Simulation summary

tetragonal ZnLiSbO<sub>4</sub> in I-4 by AM05 -> conventional cell volume 200.4 Å³, number of formula units Z 2